| Crystal | Symmetry | Functional | Result |
|---|---|---|---|
| lonsdaleite germanium | - | DFT (r2SCAN) | Ge RMS displacement per axis at 298 K 0.084 Å |
| BaCr4S7 | P21/c, no. 14 | DFT (r2SCAN) | Ba RMS displacement per axis at 298 K 0.128 Å; Cr RMS displacement per axis at 298 K 0.079 Å; S RMS displacement per axis at 298 K 0.090 Å |
| Ca8P5Cl | I-4, no. 82 | DFT (r2SCAN) | Ca RMS displacement per axis at 298 K 0.102 Å; P RMS displacement per axis at 298 K 0.095 Å; Cl RMS displacement per axis at 298 K 0.140 Å |
| CaRh6As4 | P-6m2, no. 187 | DFT (r2SCAN) | Ca RMS displacement per axis at 298 K 0.088 Å; Rh RMS displacement per axis at 298 K 0.075 Å; As RMS displacement per axis at 298 K 0.068 Å |
| matlockite-type barium fluoroiodide | P4/nmm, no. 129 | r2SCAN+rVV10 | Ba RMS displacement per axis at 298 K 0.108 Å; I RMS displacement per axis at 298 K 0.121 Å; F RMS displacement per axis at 298 K 0.121 Å |
| RbLuO2 | R-3m | DFT (r2SCAN) | Rb RMS displacement per axis at 298 K 0.100 Å; Lu RMS displacement per axis at 298 K 0.065 Å; O RMS displacement per axis at 298 K 0.078 Å |
| high-pressure monoclinic niobium trisulfide | - | r2SCAN+rVV10 | Nb RMS displacement per axis at 298 K 0.073 Å; S RMS displacement per axis at 298 K 0.086 Å |
| Mn6Si2B | P-62m, no. 189 | DFT (r2SCAN) | Mn RMS displacement per axis at 298 K 0.065 Å; Si RMS displacement per axis at 298 K 0.070 Å; B RMS displacement per axis at 298 K 0.082 Å |